DFT results

Compound, Space group, Functional, Result
Ba₃Er₂O₅Cl₂, I4/mmm, r2SCAN meta-GGA, hole mass (in the ab plane) 1.0 m_e
Rb₂SnBr₄, Cmmm, r2SCAN+rVV10, hole mass (along c) 2.4 m_e; hole mass (along b) 5.1 m_e; hole mass (along a) 9.7 m_e
calcium D-gluconate (C₁₂H₂₂CaO₁₄), C2, r2SCAN+rVV10, hole mass (along b) 1.9 m_e; hole mass (at 7° from a) 49 m_e
CrAsS, Pca2₁, r2SCAN meta-GGA, hole mass (along a) 0.61 m_e; hole mass (along c) 0.88 m_e; hole mass (along b) 1.0 m_e